{"compound": "Ag3HgVO4", "space_group": "P1", "system": "carriers: holes", "method": "HSE06 with spin-orbit coupling where it matters, at 300 K", "density-of-states mass of the holes in HSE06 [mₑ]": 0.97}
{"compound": "Mg23ZnSb4As4N8", "space_group": "Pmm2", "method": "HSE06 with spin-orbit coupling where it matters, at 300 K", "density-of-states mass of the holes in HSE06 [mₑ]": 0.34}